Simulation summary

According to r2SCAN+D3(BJ), In2GaTeSe2 (P3m1) (-1.6% uniaxial strain along [11-20]) has an energy relative to the unstrained cell of 1.557 meV/atom and a uniaxial stress, positive in tension of -1.056 GPa.

According to r²SCAN, Ag4ScSn3Te8 (R-3m) has a formation energy of -0.36 eV per atom.

At the r2SCAN+SOC level, a (010) slab of VMo4 (C2/m) (8.7 Å film) shows a work function of 4.57 eV.

At the r²SCAN level, Ba2CuGa7 (P4mm) shows a bulk modulus of 56 GPa.

At the r²SCAN level, Gd4Zr3O12 (P-1) shows an electrons per atom (filled shells, Gd 5d) of 1.2, a band centre from the valence band top (filled shells, Gd 5d) of -2.52 eV, an electrons per atom (filled shells, Gd 4f) of 7.1, a band centre from the valence band top (filled shells, Gd 4f) of -1.93 eV, an electrons per atom (filled shells, Zr 4d) of 1.7 and a band centre from the valence band top (filled shells, Zr 4d) of -2.95 eV.

At the Boltzmann equation in r2SCAN+U level, Cu2CoSiO5 (C2/m) (remark: without scattering by spins) shows a ratio of the best direction's lattice thermal conductivity to the worst's at 300 K by the Boltzmann equation in r2SCAN+U of 2.86, a lattice thermal conductivity in its worst direction at 300 K by the Boltzmann equation in r2SCAN+U of 2.54 W/(m K) and a mean lattice thermal conductivity in r2SCAN+U at 300 K of 4.70 W/(m K).

At the r²SCAN level, SrAuZn2Sn (I4mm) shows a quadrupole coupling size (Zn) of 2.33 MHz, a highest NQR line (Zn) of 0.646 MHz, a field gradient Vzz (Sn) of 11.0 ×10²¹ V/m² and a field gradient's asymmetry (Sn) of 0.00.

According to r²SCAN, LaHfRh2 (Cmcm) has a width of hyperbolic range of 0.00 eV and a mean interband ε2 from 800 to 2500 nm of 36.

At the r²SCAN level, MgHg2CdTe4 (I-42m) shows a refractive indices for light polarised (across c) of 3.003 and a refractive indices for light polarised (along c) of 2.948.

According to r2SCAN+rVV10, K2Ho2PaSe6 (C2/m) has a formation energy of -1.93 eV per atom.

At the r2SCAN+rVV10 level, a (22-1) slab of KLuGe2O6 (C2/c) shows a surface energy of 1.02 J/m².

At the PBEsol+U level, MgZn2O3 (I-4m2) (+1% biaxial strain in the (001) plane) shows a volume of 11.4 Å³ per atom.

At the r2SCAN+rVV10 level, K2TeI2Cl4 (I4/m) shows a mean Bader basin volume (K) of 22.9 Å³, a mean Bader basin volume (Te) of 18.8 Å³, a mean Bader basin volume (I) of 49.5 Å³ and a mean Bader basin volume (Cl) of 33.2 Å³.

According to r2SCAN+rVV10, amorphous 63TiO2·21.9Nb2O5·15.1Ta2O5 (remark: a learned potential made the glass) has a density of 4.99 g/cm³.

According to r2SCAN with HSE06 band edges, As vacancy in CaCuAs (P63/mmc) (in the growth that favours it most) (remark: further charges may be stable) has a formation energy with Fermi level in mid gap of 2.77 eV.

According to HSE06+SOC, hole transport in CaZrO3 (R3c) has a Seebeck coefficient at 600 K (doping 1e+18 per cm³) of 866 μV/K, a Seebeck coefficient at 600 K (doping 1e+19 per cm³) of 668 μV/K, a Seebeck coefficient at 600 K (doping 1e+20 per cm³) of 470 μV/K and a Seebeck coefficient at 600 K (doping 1e+21 per cm³) of 273 μV/K.

According to r²SCAN, a (100) slab of Heusler Ni2CuSn (terminated by 2 Ni, with CuSn beneath and, on the other side, CuSn-terminated, with 2 Ni beneath) has a mean surface energy of 1.90 J/m² and a mean tensile surface stress averaged over directions of 2.2 N/m.

At the HSE06 level, CsAg3F6 (P1) shows a theoretical least direct gap of 2.19 eV.

At the r²SCAN level, TaN (P-6m2) shows a shear modulus of 254 GPa and a Young's modulus of 618 GPa. Experimentally, TaN (hcp) has a Young's modulus of 575.6 GPa.

According to r2SCAN+U, AgNiF6 (P21/c) has an energy above hull of 34 meV/atom and a density of 4.70 g/cm³.

At the r²SCAN level, Mg4Pd2Ag3 (P-3m1) shows a mean interband ε2 from 800 to 2500 nm of 14.

According to r²SCAN, VNiSb (P4/nmm) (remark: The state that began with all its spins parallel has moments of quite other sizes, and lies 131 meV per spin above this order in r2SCAN, which is far less than in the model. So its spins don't follow the model, and none of these values can be relied on) has a Neel temperature of 868 K, a mean field temperature of 1310 K, a Curie Weiss temperature of -1180 K, a magnon bandwidth of 470 meV, a fastest magnon speed of 140 km/s and a slowest magnon speed of 71 km/s.

According to r2SCAN+rVV10 with HSE06 band edges, R-3 ZnPdF6(01-12) on 4H SiC(11-20) has a valence offset (film less substrate) of -1.72 eV and a conduction offset (film less substrate) of -0.964 eV.

According to r²SCAN, Ti9Zn2Al (P4/mmm) has a wavelength (dip in reflectance) of 460 nm and a reflectance (dip in reflectance) of 51 %.

According to r2SCAN+rVV10, DySnO3Cl (C2/m) has a volume of 15.9 Å³ per atom.

According to PBEsol+DMFT, WNb2S4Se2 (P-6m2) has a largest lasting moment of a d shell in the paramagnet of 0.248 μB, a largest instantaneous moment of a d shell of 1.690 μB and a mass enhancement of the quasiparticles of 1.147.

At the r2SCAN+rVV10 level, AuSn4Te2Se (P2/m) shows an interband ε2 (3 eV) of 13 and an interband ε2 (5 eV) of 3.9.

At the r2SCAN+U shifted to the HSE06 gap level, V2O3(OH)3 (P-1) shows a refractive index at long wavelengths of 2.16, an electronic permittivity of 4.67, a refractive index at 589 nm of 1.77, a birefringence at long wavelengths of 0.326, a birefringence at 589 nm of 0.721 and an onset of direct absorption at 1 per μm of 1.50 eV.

According to r²SCAN, Na5AuO4 (C2/m) has an electron density of states mass of 1.7 m_e, an effective density of conduction states at 300 K of 5.8e+19 per cm³, a distance to the next conduction band of 0.58 eV, a hole mass of 3.2 m_e, a hole density of states mass of 4.0 m_e and an effective density of valence states at 300 K of 2e+20 per cm³.

According to r²SCAN, NiAgBi2 (P-3m1) has a formation energy of 0.05 eV per atom.

According to r²SCAN, BeP2 (P2_1/c) has a formation energy of -0.40 eV per atom.

According to HSE06, ZrPt2 (Immm) has a theoretical band gap of 0.00 eV.